First-principles data

Fe2Ni3Pd (P4/mmm, No. 123) by DFT-PBEsol (remark: another spin order may be lower) → net moment 7.36 μB/formula unit
Ni7Rh2Cu2 (P-1) by DFT (r2SCAN) → magnetic moment per formula unit 6.87 μB
MnNi6Al (P4/mmm, No. 123) by DFT (r2SCAN) → total magnetic moment per formula unit 6.44 μB
Y3W2SbO12 (P2) by DFT (r2SCAN) → total magnetic moment 0.00 μB per formula unit
K2BaBi3O9 (P-3m1) by r2SCAN+rVV10 → total spin moment 0.00 μB per formula unit
TaNbCo4 (P-3m1, No. 164) by hybrid DFT (HSE06) (remark: another spin order may be lower) → magnetic moment 9.57 μB/formula unit
lithium manganese(II) phosphate (Cmcm, No. 63) by DFT-PBE → magnetic moment 0.00 μB per formula unit
Cd2MnS3 (Cm, No. 8) by DFT (r2SCAN) → total magnetic moment 0.00 μB/formula unit
Zr2GeO6 (P-1) by DFT-PBE → magnetic moment 0.00 μB/formula unit
Sc3TiMnP5 (P63mc, No. 186) by r2SCAN+rVV10 (remark: the magnetic order is undecided) → net moment 4.15 μB/formula unit
La8C3N (P63mc, No. 186) by DFT (r2SCAN) → total magnetic moment 0.00 μB/formula unit
RhPtNi2Cu4 (Fmm2, No. 42) by hybrid DFT (HSE06) (remark: another spin order may be lower) → total spin moment 2.86 μB/formula unit
MnHfNb2O8 (P2, No. 3) by DFT (r2SCAN) → net moment 0.00 μB/formula unit
TiNiSb2 (P-3m1, No. 164) by DFT-PBEsol → total spin moment 0.00 μB per formula unit
BaSr2Au8Sn3 (Pnnm, No. 58) by DFT (r2SCAN) → total spin moment 0.00 μB/formula unit
LiPt2Al (I4/mmm, No. 139) by DFT (r2SCAN) → magnetic moment 0.00 μB per formula unit
Ta2TeO8 (P21/c, No. 14) by DFT (r2SCAN) → total magnetization per formula unit 0.00 μ_B
PtO2(NO2)(NO3) (P42, No. 77) by r2SCAN+rVV10 → net magnetic moment 0.00 μB per formula unit
NaIn4Pb3 (P-6m2, No. 187) by DFT (r2SCAN) → total magnetic moment 0.00 μB per formula unit
alpha-titanium(II) oxide by DFT (r2SCAN) (remark: the magnetic order is undecided) → total magnetic moment per formula unit 0.00 μB
FeCoNi2 (Pmma, No. 51) by DFT-PBE (remark: another spin order may be lower) → total magnetic moment 5.45 μB per formula unit
Eu4Zn7CuGa8 (I-42m, No. 121) by DFT (r2SCAN) (remark: not the ground state) → magnetic moment per formula unit 27.73 μB
Zr5Tl2C3 (R-3m, No. 166) by DFT (r2SCAN) → total magnetic moment per formula unit 0.00 μB
wurtzite-kesterite CZGeS by r2SCAN+rVV10 → net moment 0.00 μB/formula unit
Li3MgSiN3 (Pbca, No. 61) by DFT (r2SCAN) → net magnetic moment 0.00 μB per formula unit
NaCu15ZnBe7Si8Te32 (P1, No. 1) by r2SCANh → magnetic moment 0.00 μB/formula unit
Ac2Zr2O7 (P21, No. 4) by hybrid DFT (HSE06) → net magnetic moment 0.00 μB per formula unit
AuSbF6 (P-1, No. 2) by r2SCAN+rVV10 → magnetic moment 0.00 μB per formula unit
Cr2Co3Ni3S8 (F222, No. 22) by DFT (r2SCAN) (remark: doubtful; another spin order may be lower) → total spin moment 6.92 μB/formula unit
Ti5MoAl2 (Amm2, No. 38) by DFT (r2SCAN) → total spin moment 0.00 μB per formula unit
Sc2CuAs (Cmcm, No. 63) by DFT (r2SCAN) (remark: the magnetic order is undecided) → magnetic moment 0.30 μB per formula unit
Ca4MgSi2N6 (C2/m, No. 12) by DFT (r2SCAN) → total magnetic moment 0.00 μB/formula unit